r²SCAN, with faces that PET-OMat relaxed and DFT didn't gives monoclinic UDy4C4 (space group C2/m, monoclinic) an energy of formation for a particle size of 5 nm, from surface slabs optimised solely by an ML potential of -0.330 eV/atom.